- Ti2SnSe6 in P-3m1: r2SCAN+D3(BJ) cell volume (9 atoms) 211.0 Å³